First-principles data

1. Ge2VO6 (P4_2/mnm), temperature: 300: r2SCAN+U share of the heat-carrying phonons' scattering that is by four-phonon collisions at 300 K by the Boltzmann equation in r2SCAN+U 2.7 %, free path beyond which half of the heat is carried at 300 K by the Boltzmann equation in r2SCAN+U 68.7 nm, rise in the lattice thermal conductivity in r2SCAN+U at 300 K with one isotope of each element 3.7 %
2. gallium mononitride, complex formed by a N vacancy and a H interstitial (V_N–H_i): r²SCAN (remark: the atom fills the vacancy) metastable transition level above valence band (+2/+1) 1.85 eV
3. Cd2ZnSe2S (Cmc2_1), at 300 kelvin: r2SCAN+rVV10 lattice thermal conductivity (a) 4.5 W/(m K), lattice thermal conductivity (b) 5.0 W/(m K), lattice thermal conductivity (c) 5.0 W/(m K)
4. NiCo2Se6 (C2/m): r2SCAN+rVV10 plasma frequency 2.93 eV, rms Fermi velocity 3.79 ×10⁵ m/s, resistivity times mean free path 23.8 ×10⁻¹⁶ Ω m², lowest plasma frequency 1.83 eV, highest plasma frequency 3.82 eV, resistivity times mean free path along best axis 14.9 ×10⁻¹⁶ Ω m²
5. C10H10CuN6O6 (P-1): r2SCAN+rVV10 shifted to the HSE06 gap onset of direct absorption at 1 per μm 3.93 eV, computed onset above band gap 0.25 eV, onset of direct absorption at 10 per μm 4.41 eV, direct absorption at 589 nm 0.00 per μm, efficiency of an ideal solar cell 0.5 μm thick by direct absorption 0.1 %
6. Ba4PdAg3 (Pmm2): r²SCAN electrons per atom (filled shells, Ba 5p) 6.0, band centre from the Fermi level (filled shells, Ba 5p) -14.37 eV, electrons per atom (filled shells, Pd 4d) 9.7, band centre from the Fermi level (filled shells, Pd 4d) -2.47 eV, electrons per atom (filled shells, Ag 4d) 9.9, band centre from the Fermi level (filled shells, Ag 4d) -5.00 eV
7. V3PtB4 (Pmmm): r²SCAN computed band gap 0.00 eV
8. NASICON-type Ti2(PO4)3, (11-20) surface, outermost layer 4 O, subsurface P and 2 P: r²SCAN tensile surface stress averaged over directions 1.2 N/m
9. Cs2PtF6 (P-3m1), holes: HSE06 + spin-orbit coupling (remark: The holes are so heavy that they may hop rather than move in bands, which the calculation assumes) Seebeck coefficient at 900 K (doping 1e+18 per cm³) 810 μV/K, Seebeck coefficient at 900 K (doping 1e+19 per cm³) 612 μV/K, Seebeck coefficient at 900 K (doping 1e+20 per cm³) 414 μV/K, Seebeck coefficient at 900 K (doping 1e+21 per cm³) 209 μV/K
10. H5BNCl (Cmc2_1): r2SCAN+rVV10 computed least direct gap 6.43 eV
11. VCo4Al5 (P4/mmm): r²SCAN volume 11.8 Å³/atom
12. AlTi2V2S8 (Imm2): r²SCAN bulk modulus 71 GPa